{"compound": "C22H34Co2N2O20", "space_group": "P-1, no. 2", "method": "r²SCAN+rVV10", "field gradient Vzz (N) [×10²¹ V/m²]": -2.97, "field gradient's asymmetry (N)": 0.90, "quadrupole coupling size (N) [MHz]": 1.47, "highest NQR line (N) [MHz]": 1.43}
{"compound": "KLa2RuO6", "space_group": "P2_1/c, no. 14", "method": "DFT (r2SCAN)", "field gradient Vzz (K) [×10²¹ V/m²]": -3.38, "field gradient's asymmetry (K)": 0.20, "quadrupole coupling size (K) [MHz]": 4.93, "highest NQR line (K) [MHz]": 2.48, "field gradient Vzz (La) [×10²¹ V/m²]": -16.7, "field gradient's asymmetry (La)": 0.83}
{"compound": "BaHCl3", "space_group": "P2_1/c, no. 14", "method": "r²SCAN+rVV10", "field gradient Vzz (Ba) [×10²¹ V/m²]": -8.47, "field gradient's asymmetry (Ba)": 1, "quadrupole coupling size (Ba) [MHz]": 48.4, "highest NQR line (Ba) [MHz]": 27.9, "field gradient Vzz (H) [×10²¹ V/m²]": 1.14, "field gradient's asymmetry (H)": 0.07}
{"compound": "Pt2RhTe6", "space_group": "P-31m, no. 162", "method": "r²SCAN+rVV10", "field gradient Vzz (Rh) [×10²¹ V/m²]": 3.40, "field gradient's asymmetry (Rh)": 0.00, "field gradient Vzz (Te) [×10²¹ V/m²]": -14.6, "field gradient's asymmetry (Te)": 0.07}